MnP-type tungsten phosphide (Pnma, no. 62); r2SCAN meta-GGA; volume of the conventional unit cell: 116.3 Å³; number of formula units Z: 4
LiAuF6 (R-3); PET-OMAD-S (machine-learned potential); cell volume (hexagonal axes, Z = 3): 306.2 Å³